compound  space group  system  functional  remark  result
V4CrGa4  I4/mmm  -  r2SCAN  -  compression modulus 134 GPa
Er3InN  Pm-3m  -  PBEsol  -  density 10.13 g cm⁻³; formation energy ΔEcp relative to the most competing phases -114 meV/atom; electronic DOS g(EF) 0.36 per eV per atom
Pd3Sb  I4/mmm  -  r2SCAN  -  volume-specific absorption cross-section σ_abs/V of a small sphere in H₂O (400–700 nm) 16 μm²/μm³; volume-specific absorption cross-section σ_abs/V of a small sphere in H₂O (700–1350 nm) 3.1 μm²/μm³
La3SbS6  Cmc2_1  S-on-Sb antisite (SSb), under the most favorable growth conditions for the defect  r2SCAN+rVV10 with HSE06 band edges  further charges may be stable  formation energy in the +1 charge state with the Fermi level at the valence band maximum 2.06 eV; formation energy in the 0 charge state with the Fermi level at the valence band maximum 1.79 eV; formation energy in the -1 charge state with the Fermi level at the valence band maximum 2.50 eV
LiInMo2O8  C2/c  -  r2SCAN  -  E_form -2.13 eV atom⁻¹
TaCl2F2  Immm  -  r2SCAN+rVV10  -  hull distance 15 meV/atom; cohesive energy per atom 5.05 eV atom⁻¹; density 5.11 g cm⁻³; heat of formation with spin-orbit effects included -2.501 eV atom⁻¹
crystalline CrTa/amorphous HfO2 interface, with 7 interfacial O atoms per nm²  -  -  r2SCAN  a learned potential made the glass  metal work function after separation from the dielectric 4.875 eV; unrelaxed Wad 2.836 J/m2
Zr6Mn2Au  Immm  -  r2SCAN  -  average Bader volume per Zr atom 18.7 Å3; average Bader volume per Mn atom 21.2 Å3; average Bader volume per Au atom 30.4 Å3